Calculated properties

According to r2SCAN+rVV10 with HSE06 band edges, Fm-3m NaBr(110) on I41/amd HfSiO4(100) has a valence offset (film less substrate) of 1.09 eV and a conduction offset (film less substrate) of -0.866 eV.

According to r2SCAN, quasi-harmonic to first order, Zr6Ni20P13 (P-6, #174) has a mean linear thermal expansion at 300 K by r2SCAN of 10.9 10⁻⁶/K, a mean linear thermal expansion from 300 to 1000 K by r2SCAN of 11.8 10⁻⁶/K, a mean Grüneisen parameter at 300 K by r2SCAN of 2.19 and a thermal pressure coefficient at 300 K by r2SCAN of 6.54 MPa/K.

According to r2SCAN shifted to the HSE06 gap, Ca3Al2As4 (Pnnm, #58) has a refractive index at long wavelengths of 2.89, an electronic permittivity of 8.35, a refractive index at 589 nm of 3.28, a birefringence at long wavelengths of 0.072, a birefringence at 589 nm of 0.225 and an onset of direct absorption at 1 per μm of 1.80 eV.

At the r²SCAN level, the (100) surface of Bi2InS4 (Pbam) (ending in S over S and Bi) shows a work function of 4.43 eV.

According to r2SCAN+rVV10, Si4CS6 (F-43m) has a volume of 19.2 Å³ per atom.

At the r2SCAN + SOC level, CuAu-ordered Ga2AsP (P-4m2) shows a undoped conductivity over relaxation time (a, 900 K) of 0.00090 ×10¹⁸ per Ω m s and a undoped conductivity over relaxation time (c, 900 K) of 0.00092 ×10¹⁸ per Ω m s.

According to r²SCAN, Hf2Pd3Cu3 (R32, #155) has a colour CIELAB (L*) of 78, a colour CIELAB (a*) of -1, a colour CIELAB (b*) of 5 and a colour CIELAB (C*) of 5.

According to r2SCAN+U shifted to the HSE06 gap, K4UTa3O12 (Im-3m, #229) has an onset of direct absorption at 10 per μm of 5.09 eV, a direct absorption at 589 nm of 0.00 per μm and an efficiency of an ideal solar cell 0.5 μm thick by direct absorption of 0.2 %.

According to a dielectric-dependent hybrid + SOC, NaTaO3/KTaO3 on KTaO3(001) (remark: this method failed a lab check: barrier for electrons) has an electron barrier from the first layer into the second of -0.330 eV.

At the r²SCAN level, Bi2MgSe4 (P4122, #91) shows a density of 6.56 g/cm³, an energy above competing phases of 67 meV/atom and a cohesive energy of 3.00 eV/atom.

According to r²SCAN, La2CuTi3O10 (I-4m2, #119) has a bulk over shear modulus of 1.93, a longitudinal sound speed of 6.67 km/s, a transverse sound speed of 3.69 km/s, a mean sound speed of 4.11 km/s, a Debye temperature of 535 K and a minimum lattice thermal conductivity of 1.5 W/(m K).

At the r2SCAN+rVV10 level, C4H12CaO10 (P-1, #2) shows a nearest neighbours (H–O) of 0.98 Å, a nearest neighbours (H–C) of 1.10 Å, a nearest neighbours (C–O) of 1.25 Å and a nearest neighbours (Ca–O) of 2.39 Å.